First-principles data

Ru2Si3 in Pbcn by r2SCAN → vibrational entropy (50 K) 5.0 J/(mol K), vibrational entropy (100 K) 24.0 J/(mol K), vibrational entropy (200 K) 71.5 J/(mol K), vibrational entropy (298 K) 110.5 J/(mol K), vibrational entropy (600 K) 190.5 J/(mol K), vibrational entropy (1000 K) 252.5 J/(mol K)
tetragonal HfGeO4 in I41/amd by r2SCAN → mean linear thermal expansion coefficient at 300 K 2.602 10⁻⁶/K, mean Grüneisen parameter at 300 K 0.667, heat capacity at constant pressure at 300 K 108.96 J/(mol K), entropy at 298.15 K 107.28 J/(mol K)
co-substituted NiIn (Pd on 5/12 Ni sites, Ga on 6/12 In sites) by r2SCAN (remark: it fails the test of stability) → volume change on forming from the elements -4.81 %, heat of formation -0.403 eV/atom, energy above competing phases 0.075 eV/atom
tetragonal Mn7CuLa8O24 in P4/mmm by r2SCAN+U → energy above hull 43 meV/atom, states at Fermi level 0.08 per eV per atom, unenhanced Sommerfeld coefficient 7.2 mJ/(mol K²), density 6.83 g/cm³